Simulation summary

RbNbCl₆ (No. 216) / r2SCAN+rVV10 / crystallographic density Dx: 2.70 g/cm³ / energy relative to competing phases: 26 meV atom⁻¹ / crystal binding energy relative to isolated atoms: 3.73 eV/atom
K₅Ag₃O₄ (No. 42) / r²SCAN / crystallographic density Dx: 3.46 g/cm³ / crystal binding energy relative to isolated atoms: 2.98 eV/atom
Co₃PdF₁₂ (No. 15) / r2SCAN+U / crystallographic density Dx: 4.39 g/cm³ / energy relative to competing phases: 23 meV atom⁻¹
Ca₂SbI (No. 141) / rev-vdW-DF2 / crystallographic density Dx: 4.08 g/cm³ / energy relative to competing phases: 23 meV atom⁻¹
AlB₃O₆ (aluminum metaborate) (No. 2) / r²SCAN / crystallographic density Dx: 2.72 g/cm³ / energy relative to competing phases: 49 meV atom⁻¹ / crystal binding energy relative to isolated atoms: 6.63 eV/atom
TaB₂ (tantalum diboride) (No. 194) / GGA-PBE / crystallographic density Dx: 11.41 g/cm³ / crystal binding energy relative to isolated atoms: 7.55 eV/atom / N(EF): 0.07 per eV per atom [measured: TaB2 (AlB2 type, P6/mmm): density = 12.6 g/cm³ (X-ray); TaB2 (P6/mmm): cohesive energy = 502.9 kcal/mol (derived from formation enthalpy at 298 K)]
AlAsO₄ (aluminum arsenate) (No. 63) / r²SCAN / crystallographic density Dx: 4.39 g/cm³ / energy relative to competing phases: 34 meV atom⁻¹ / crystal binding energy relative to isolated atoms: 5.11 eV/atom [measured: AlAsO4 (alarsite, P3121): density = 3.32 g/cm³]
Ag3PO4 (Pmn21) / r2SCAN+rVV10 / crystallographic density Dx: 6.45 g/cm³ / crystal binding energy relative to isolated atoms: 4.29 eV/atom [measured: Ag3PO4 (cubic, P-43n): density = 6.37 g/cm³ (298 K)]
ordered Cs₀.₂₅K₀.₇₅Au (No. 25), NM calculation / r²SCAN / crystallographic density Dx: 6.25 g/cm³ / crystal binding energy relative to isolated atoms: 2.45 eV/atom
VO₂ (vanadium dioxide) (No. 29) / r2SCAN+U / crystallographic density Dx: 4.69 g/cm³ / energy relative to competing phases: -15 meV atom⁻¹ [measured: VO2 (P21/c): density = 4.65 g/cm³ (specific gravity)]
double perovskite strontium copper tungstate / r²SCAN / crystallographic density Dx: 6.94 g/cm³
Ir5Ga (P63/mcm) / r²SCAN / crystallographic density Dx: 20.07 g/cm³ / energy relative to competing phases: 107 meV atom⁻¹ / crystal binding energy relative to isolated atoms: 6.45 eV/atom / N(EF): 0.61 per eV per atom
LiOH (P4/nmm) / r²SCAN / crystallographic density Dx: 1.51 g/cm³ / energy relative to competing phases: -74 meV atom⁻¹ / crystal binding energy relative to isolated atoms: 3.89 eV/atom [measured: density = 1.45 g/cm³ (tetragonal), cohesive energy = 266.48 kcal/mol (single crystal, atomization enthalpy at 298.15 K)]
LiBaSb (P63/mmc) / r2SCAN+rVV10 / crystallographic density Dx: 4.66 g/cm³ / energy relative to competing phases: -69 meV atom⁻¹ / crystal binding energy relative to isolated atoms: 3.36 eV/atom
NbOBrF (No. 5) / r2SCAN+rVV10 / crystallographic density Dx: 4.60 g/cm³ / energy relative to competing phases: 127 meV atom⁻¹ / crystal binding energy relative to isolated atoms: 5.34 eV/atom
Co(OH)2 (P212121) / r²SCAN / crystallographic density Dx: 2.95 g/cm³ / energy relative to competing phases: 55 meV atom⁻¹ / crystal binding energy relative to isolated atoms: 4.07 eV/atom [measured: Co(OH)2 (β, C6 type, P-3m1): density = 3.81 g/cm³]